DFT results

Formula, Space group, Functional, Remark, m_h* (harmonic average over directions) [m_0]
nickel tantalate (NiTa2O6), No. 12, HSE06, doubtful, 1.466
BaCa2Br6, No. 162, PBEsol, doubtful, 1.588